First-principles data

Li2NpO6Rh in P2_1/c
functional: r2SCAN
degree of spin polarisation at the Fermi energy: -100 %

chromium vanadate in C2/m
functional: r2SCAN+U
ρ_calc: 4.08 g cm⁻³
energy relative to the most stable decomposition products: 31 meV per atom

Cs4CaSn3Se9 in R3
functional: r2SCAN+rVV10
mean Bader atomic volume of cesium: 38.2 Å3
mean Bader atomic volume of calcium: 14.5 Å3
mean Bader atomic volume of tin: 21.1 Å3
mean Bader atomic volume of selenium: 38.3 Å3

Cu2InPa in Fm-3m
functional: r2SCAN
calculated electronic band gap: 0.00 eV